| Formula | Symmetry | Theory | Conventional cell volume [Å³] | Number of atoms in the cell |
|---|---|---|---|---|
| K2PbBr6 | I4/m | DFT (PBEsol) | 587.6 | 18 |